Calculated properties

1. triclinic WZrS4 (P1): PBE unit cell volume 672.4 Å³, number of formula units Z 4, volume per atom 28.02 Å³
2. monoclinic MgCdZn2O4 (Cm): SevenNet-0 (machine-learned potential) unit cell volume (16 atoms) 215.1 Å³, volume per atom 13.44 Å³
3. rhombohedral Mg2Ni3Cu (R-3m): r2SCAN unit cell volume (hexagonal axes, Z = 3) 235.6 Å³
4. monoclinic Ra5GeBr5 (C2/m): r2SCAN+rVV10 unit cell volume (22 atoms) 967.8 Å³
5. rhombohedral Zn2STe (R3m): PET-OMAD-S (machine-learned potential) unit cell volume (hexagonal axes) 281.8 Å³, number of formula units Z 3
6. trigonal Cs2PtC2 (P-3m1): PBE unit cell volume 150.4 Å³, number of atoms in the cell 5
7. La4Te2SeS5 (P1): PET-OMAD-S (machine-learned potential) unit cell volume 305.2 Å³, number of formula units Z 1
8. rhombohedral TlCeS2 (R-3m): r2SCAN+rVV10 unit cell volume (hexagonal axes) 337.6 Å³, number of atoms in the cell 12
9. TiCN2 (R-3m): r2SCAN unit cell volume (hexagonal axes) 125.5 Å³, number of atoms in the cell 12
10. LaCeBr6 (P-6): PBE unit cell volume 256.3 Å³, number of atoms in the cell 8, volume per atom 32.03 Å³
11. tetragonal Mo4N3 (I4/mmm): PBEsol unit cell volume (14 atoms) 150.1 Å³
12. CO2 (P6222): PET-MAD-S 1.6+D3(BJ) (machine-learned potential) unit cell volume 71.99 Å³, number of atoms in the cell 9